Computed values

crystal; symmetry; case; method; result
orthorhombic V-Mo compound VMo3; Immm, orthorhombic; -; PBEsol; "minimum optical phonon frequency ω_min at the Γ point (imaginary modes negative) 188.2 1/cm; λ 0.258; electron MFP at 300 K 17.35 nm"
InN; F-43m; -1.5% biaxial strain in the (110) plane; r²SCAN; minimum optical phonon frequency ω_min at the Γ point (imaginary modes negative) 467.4 1/cm
TiSi3C4; Pmm2; +1% biaxial strain in the (001) plane, other dimensions held; r2SCAN+D3(BJ)-ATM; "minimum optical phonon frequency ω_min at the Γ point (imaginary modes negative) 207.7 1/cm; ε_∞ (isotropic average) 9.198; long-wavelength refractive index n_∞ averaged over polarisation directions 3.033"
B19 TiPt; Pmma, orthorhombic; -; MACE-MPA-0 (machine-learned potential); minimum optical phonon frequency ω_min at the Γ point (imaginary modes negative) 64.82 1/cm